According to the Boltzmann equation for a metal (r2SCAN, scaled by Ziman's formula, with PBEsol's spin-orbit correction), Zr4AuIn3 (P4/mmm, no. 123) has a ρph(77 K) from Ziman's formula (r2SCAN, with any SOC correction) of 4.96 μΩ·cm.